{"compound": "C16H11Cl7CoN3", "space_group": "No. 2", "method": "r²SCAN+rVV10", "principal EFG component Vzz at the Co site [×10²¹ V/m²]": 5.17, "EFG asymmetry parameter η at the Co site": 0.14, "Co quadrupolar coupling magnitude [MHz]": 52.5, "highest Co NQR frequency [MHz]": 11.2}
{"compound": "HgCd4S5", "space_group": "R3m", "method": "HSE06 with spin–orbit coupling", "Sa (undoped, 900 K) [μV/K]": -565}
{"compound": "TlAgV2O6", "space_group": "No. 15", "method": "r²SCAN with spin–orbit coupling", "energy separation of the spin-split valence bands [meV]": 0.00, "spin-splitting parameter α of the valence band [eV Å]": 0.00, "conduction-band spin splitting [meV]": 0.00, "conduction band spin splitting parameter αc [eV Å]": 0.00}
{"compound": "Sc6HfZr", "space_group": "No. 25", "method": "DFT-HSE06", "theoretical E_gap [eV]": 0.00}
{"compound": "Sc2BiSe", "space_group": "No. 194", "method": "r²SCAN+rVV10", "ωp,mid/ωp,max (principal values)": 1, "flat-surface solar absorptance [%]": 53, "T_vis (daylight, 10 nm thick film) [%]": 32, "quasi-static Q_LSPR (−ε1/ε2) at 633 nm": 0.00, "reflectivity R(λ = 633 nm) [%]": 43, "ΔR between polarizations at 633 nm [points]": 11}
{"compound": "CaMgAgSn2", "space_group": "No. 119", "method": "DFT-r2SCAN", "ΔEf [eV atom⁻¹]": -0.39}
{"compound": "YAl7N8", "space_group": "Cm", "system": "interstitial N, in the growth that favours it most", "method": "r²SCAN with HSE06 band edges", "defect formation energy with EF halfway between the VBM and CBM [eV]": 3.86}
{"compound": "HfTi5Zn4", "space_group": "No. 123", "method": "DFT-r2SCAN", "average volume per atom [A^3/atom]": 16.2}
{"compound": "α-SrCN2 (011) surface", "system": "outermost layer N, subsurface SrC", "method": "DFT-r2SCAN", "displacement of surface nitrogen atoms away from the middle of the slab [Å]": -0.30}
{"compound": "GaAlTe2", "space_group": "No. 187", "method": "r²SCAN and r²SCAN+rVV10", "remark": "signs depend on the cell's orientation", "ionic contribution to the clamped EO tensor element r22 [pm/V]": -0.13}
{"compound": "CuMnNpS4", "space_group": "Imma", "method": "DFT-r2SCAN", "net magnetic moment μ [Bohr magnetons per atom]": 1.00}
{"compound": "Ni2In3", "space_group": "P-3m1", "measured": "a = 4.39, c = 5.3 Å (δ', D5_13)", "method": "DFT-PBEsol", "unit-cell edge length a [Å]": 4.353, "c [Å]": 5.278}
{"compound": "V2O5(001) [P21/m]/Mg2SiO4(101) [Pnma] stack", "method": "r²SCAN+rVV10 with HSE06 band edges", "valence band offset ΔEv (positive if lower in the substrate) [eV]": -1.63, "conduction band offset ΔEc (positive if lower in the substrate) [eV]": -5.57}
{"compound": "I41/amd In2S3(001) on F-43m AlAs(100)", "method": "r²SCAN+rVV10 with HSE06 band edges", "valence band offset ΔEv (positive if lower in the substrate) [eV]": -0.20, "conduction band offset ΔEc (positive if lower in the substrate) [eV]": -0.25}
{"compound": "Ti6Si2S", "space_group": "No. 189", "method": "DFT-r2SCAN", "λ at the reflectance dip [nm]": 510, "reflectance at the dip [%]": 45}
{"compound": "Fr3Te2Se2", "space_group": "No. 2", "method": "r²SCAN+rVV10", "principal EFG component Vzz at the Te site [×10²¹ V/m²]": 74.6, "EFG asymmetry parameter η at the Te site": 0.59, "principal EFG component Vzz at the Se site [×10²¹ V/m²]": 55.1, "EFG asymmetry parameter η at the Se site": 0.28}